r2SCAN meta-GGA run on ZrSiS (P4/nmm) finished: CV at 50 K = 6.6 J/(mol K), CV at 100 K = 29.1 J/(mol K), CV at 200 K = 56.4 J/(mol K), CV at 298 K = 65.4 J/(mol K), CV at 600 K = 72.3 J/(mol K), CV at 1000 K = 73.8 J/(mol K)
r2SCAN meta-GGA run on magnesium indium tin oxide (MgIn₂SnO₆) (R3) finished: CV at 50 K = 24 J/(mol K), CV at 100 K = 72 J/(mol K), CV at 200 K = 151 J/(mol K), CV at 298 K = 192 J/(mol K), CV at 600 K = 232 J/(mol K), CV at 1000 K = 243 J/(mol K)
r2SCAN meta-GGA run on wurtzite LiCl finished: CV at 50 K = 11.6 J/(mol K), CV at 100 K = 24.0 J/(mol K), CV at 200 K = 38.6 J/(mol K), CV at 298 K = 44.0 J/(mol K), CV at 600 K = 48.4 J/(mol K), CV at 1000 K = 49.4 J/(mol K) [measured: LiCl (Fm-3m): heat capacity = 47.99 J/(mol K) (298 K)]
r2SCAN meta-GGA run on neodymium magnesium ruthenium oxide (Nd₂MgRuO₆) (P2₁/c) finished: CV at 50 K = 30 J/(mol K), CV at 100 K = 80 J/(mol K), CV at 200 K = 158 J/(mol K), CV at 298 K = 197 J/(mol K), CV at 600 K = 234 J/(mol K), CV at 1000 K = 244 J/(mol K)
r2SCAN meta-GGA run on CdLi₂SiO₄ (Pmn2₁) finished: CV at 50 K = 19.2 J/(mol K), CV at 100 K = 48.0 J/(mol K), CV at 200 K = 104.0 J/(mol K), CV at 298 K = 138.4 J/(mol K), CV at 600 K = 178.4 J/(mol K), CV at 1000 K = 191.2 J/(mol K)
r2SCAN meta-GGA run on CsZr2(AsO4)3 (R-3c) finished: CV at 50 K = 76 J/(mol K), CV at 100 K = 162 J/(mol K), CV at 200 K = 274 J/(mol K), CV at 298 K = 333 J/(mol K), CV at 600 K = 407 J/(mol K), CV at 1000 K = 432 J/(mol K)
r2SCAN meta-GGA run on calcium lutetium niobium oxide (Ca₂LuNbO₆) (P2₁/c) finished: CV at 50 K = 31 J/(mol K), CV at 100 K = 87 J/(mol K), CV at 200 K = 163 J/(mol K), CV at 298 K = 200 J/(mol K), CV at 600 K = 234 J/(mol K), CV at 1000 K = 244 J/(mol K)
r2SCAN+U run on magnesium indium tungsten oxide (Mg₂InWO₆) (P1) finished: CV at 50 K = 21 J/(mol K), CV at 100 K = 67 J/(mol K), CV at 200 K = 146 J/(mol K), CV at 298 K = 189 J/(mol K), CV at 600 K = 231 J/(mol K), CV at 1000 K = 242 J/(mol K)
r2SCAN meta-GGA run on Cu2Ge2AsP3 (C2) finished: CV at 50 K = 46.4 J/(mol K), CV at 100 K = 101.6 J/(mol K), CV at 200 K = 160.0 J/(mol K), CV at 298 K = 179.2 J/(mol K), CV at 600 K = 194.4 J/(mol K), CV at 1000 K = 197.6 J/(mol K)
r2SCAN meta-GGA run on AuGeS (Pmn2₁) finished: CV at 50 K = 25.2 J/(mol K), CV at 100 K = 49.2 J/(mol K), CV at 200 K = 66.0 J/(mol K), CV at 298 K = 70.5 J/(mol K), CV at 600 K = 73.8 J/(mol K), CV at 1000 K = 74.4 J/(mol K)
r2SCAN+rVV10 run on CrSbSe4 (C2/m) finished: CV at 50 K = 46.2 J/(mol K), CV at 100 K = 99.6 J/(mol K), CV at 200 K = 133.2 J/(mol K), CV at 298 K = 142.2 J/(mol K), CV at 600 K = 147.6 J/(mol K), CV at 1000 K = 148.8 J/(mol K)
r2SCAN meta-GGA run on BiScS3 (R3c) finished: CV at 50 K = 34.5 J/(mol K), CV at 100 K = 73.5 J/(mol K), CV at 200 K = 106.0 J/(mol K), CV at 298 K = 115.5 J/(mol K), CV at 600 K = 122.5 J/(mol K), CV at 1000 K = 124.0 J/(mol K)
r2SCAN+rVV10 run on InSbSe (Cm) finished: CV at 50 K = 33.9 J/(mol K), CV at 100 K = 56.4 J/(mol K), CV at 200 K = 69.0 J/(mol K), CV at 298 K = 72.0 J/(mol K), CV at 600 K = 74.1 J/(mol K), CV at 1000 K = 74.7 J/(mol K)
r2SCAN meta-GGA run on lithium scandium palladium germanide (LiScPdGe) (F-43m) finished: CV at 50 K = 21.6 J/(mol K), CV at 100 K = 52.8 J/(mol K), CV at 200 K = 80.4 J/(mol K), CV at 298 K = 90.0 J/(mol K), CV at 600 K = 97.2 J/(mol K), CV at 1000 K = 98.8 J/(mol K)
r2SCAN+rVV10 run on Sb2Se (P-3m1) finished: CV at 50 K = 39.9 J/(mol K), CV at 100 K = 61.5 J/(mol K), CV at 200 K = 71.1 J/(mol K), CV at 298 K = 72.9 J/(mol K), CV at 600 K = 74.4 J/(mol K), CV at 1000 K = 74.7 J/(mol K)
r2SCAN meta-GGA run on TbSeO₃Cl (Pnma) finished: CV at 50 K = 36.0 J/(mol K), CV at 100 K = 70.2 J/(mol K), CV at 200 K = 103.8 J/(mol K), CV at 298 K = 120.6 J/(mol K), CV at 600 K = 139.8 J/(mol K), CV at 1000 K = 145.8 J/(mol K)
r2SCAN meta-GGA run on hexagonal PrO₃H₃ finished: CV at 50 K = 14.7 J/(mol K), CV at 100 K = 44.8 J/(mol K), CV at 200 K = 89.6 J/(mol K), CV at 298 K = 113.4 J/(mol K), CV at 600 K = 138.6 J/(mol K), CV at 1000 K = 148.4 J/(mol K)
r2SCAN+rVV10 run on thallium hafnium selenide (Tl₂HfSe₃) (P2₁/m) finished: CV at 50 K = 82.8 J/(mol K), CV at 100 K = 122.4 J/(mol K), CV at 200 K = 141.6 J/(mol K), CV at 298 K = 145.8 J/(mol K), CV at 600 K = 148.8 J/(mol K), CV at 1000 K = 149.4 J/(mol K)
r2SCAN meta-GGA run on alpha-NbO₂ (I4₁/a) finished: CV at 50 K = 6.3 J/(mol K), CV at 100 K = 21.6 J/(mol K), CV at 200 K = 45.0 J/(mol K), CV at 298 K = 57.3 J/(mol K), CV at 600 K = 69.3 J/(mol K), CV at 1000 K = 72.9 J/(mol K) [measured: heat capacity = 57.45 J/(mol K) (single crystal, 298 K)]
r2SCAN+rVV10 run on Zn(H2PO4)2·2H2O (P21/c) finished: CV at 50 K = 46 J/(mol K), CV at 100 K = 107 J/(mol K), CV at 200 K = 193 J/(mol K), CV at 298 K = 256 J/(mol K), CV at 600 K = 372 J/(mol K), CV at 1000 K = 435 J/(mol K)
r2SCAN meta-GGA run on PtSiSb (P21/c) finished: CV at 50 K = 18.9 J/(mol K), CV at 100 K = 42.0 J/(mol K), CV at 200 K = 61.8 J/(mol K), CV at 298 K = 68.1 J/(mol K), CV at 600 K = 73.2 J/(mol K), CV at 1000 K = 74.1 J/(mol K)
r2SCAN meta-GGA run on hafnium zirconium carbide (Hf₂ZrC₃) (P-3m1) finished: CV at 50 K = 16.2 J/(mol K), CV at 100 K = 47.4 J/(mol K), CV at 200 K = 88.2 J/(mol K), CV at 298 K = 112.8 J/(mol K), CV at 600 K = 138.0 J/(mol K), CV at 1000 K = 145.2 J/(mol K)
r2SCAN meta-GGA run on Sc7In3N2 (Cmmm) finished: CV at 50 K = 58 J/(mol K), CV at 100 K = 150 J/(mol K), CV at 200 K = 235 J/(mol K), CV at 298 K = 266 J/(mol K), CV at 600 K = 290 J/(mol K), CV at 1000 K = 296 J/(mol K)
r2SCAN meta-GGA run on lanthanum iridium fluoride (LaIrF₇) (P2₁/c) finished: CV at 50 K = 49.5 J/(mol K), CV at 100 K = 106.2 J/(mol K), CV at 200 K = 163.8 J/(mol K), CV at 298 K = 189.0 J/(mol K), CV at 600 K = 214.2 J/(mol K), CV at 1000 K = 220.5 J/(mol K)
r2SCAN+rVV10 run on Ba₃B₂Se₆ (C2/m) finished: CV at 50 K = 124 J/(mol K), CV at 100 K = 185 J/(mol K), CV at 200 K = 226 J/(mol K), CV at 298 K = 244 J/(mol K), CV at 600 K = 264 J/(mol K), CV at 1000 K = 271 J/(mol K)
r2SCAN+rVV10 run on Sr2CaMgSe4 (P2/m) finished: CV at 50 K = 72.0 J/(mol K), CV at 100 K = 144.8 J/(mol K), CV at 200 K = 183.2 J/(mol K), CV at 298 K = 192.0 J/(mol K), CV at 600 K = 197.6 J/(mol K), CV at 1000 K = 199.2 J/(mol K)
r2SCAN+U run on zinc nickel aluminum oxide (ZnNiAlO₄) (C2/c) finished: CV at 50 K = 9.1 J/(mol K), CV at 100 K = 35.7 J/(mol K), CV at 200 K = 90.3 J/(mol K), CV at 298 K = 123.9 J/(mol K), CV at 600 K = 158.9 J/(mol K), CV at 1000 K = 168.7 J/(mol K)
r2SCAN meta-GGA run on Sm₃NaGeS₇ (P6₃) finished: CV at 50 K = 70 J/(mol K), CV at 100 K = 162 J/(mol K), CV at 200 K = 246 J/(mol K), CV at 298 K = 272 J/(mol K), CV at 600 K = 293 J/(mol K), CV at 1000 K = 296 J/(mol K)
r2SCAN+rVV10 run on barium calcium telluride (BaCa₄Te₅) (C2/m) finished: CV at 50 K = 116 J/(mol K), CV at 100 K = 196 J/(mol K), CV at 200 K = 234 J/(mol K), CV at 298 K = 242 J/(mol K), CV at 600 K = 248 J/(mol K), CV at 1000 K = 249 J/(mol K)
r2SCAN meta-GGA run on Ba2In2O5 (Ima2) finished: CV at 50 K = 50.4 J/(mol K), CV at 100 K = 108.0 J/(mol K), CV at 200 K = 167.4 J/(mol K), CV at 298 K = 192.6 J/(mol K), CV at 600 K = 215.1 J/(mol K), CV at 1000 K = 221.4 J/(mol K)
r2SCAN meta-GGA run on M-type TaLuO₄ finished: CV at 50 K = 20.4 J/(mol K), CV at 100 K = 50.4 J/(mol K), CV at 200 K = 90.6 J/(mol K), CV at 298 K = 113.4 J/(mol K), CV at 600 K = 138.0 J/(mol K), CV at 1000 K = 145.2 J/(mol K)
r2SCAN meta-GGA run on α-Mg₂C₃ finished: CV at 50 K = 6.0 J/(mol K), CV at 100 K = 26.5 J/(mol K), CV at 200 K = 63.5 J/(mol K), CV at 298 K = 83.0 J/(mol K), CV at 600 K = 107.0 J/(mol K), CV at 1000 K = 116.5 J/(mol K)